## tetragonal YMnSi(001) (space group P4/nmm)
r²SCAN results
remark: on (001), next to Y
DFT-r2SCAN energy of side-by-side NH3 dissociation products: -1.81 eV